{"formula": "PdNiCuIn", "sg": "#47", "xc": "r2SCAN", "density of states within about 0.2 eV of the Fermi level [states/eV per atom]": 0.300, "mean Fermi velocity [10⁵ m/s]": 5.101}
{"formula": "SnSeHBr", "sg": "#160", "xc": "r²SCAN+rVV10", "density of states within about 0.2 eV of the Fermi level [states/eV per atom]": 0.431, "mean Fermi velocity [10⁵ m/s]": 3.046}
{"formula": "TiNi7", "sg": "P-6m2", "xc": "mBEEF", "remark": "doubtful", "density of states within about 0.2 eV of the Fermi level [states/eV per atom]": 0.932}
{"formula": "CaCuAs", "sg": "#109", "xc": "SCAN", "density of states within about 0.2 eV of the Fermi level [states/eV per atom]": 0.246}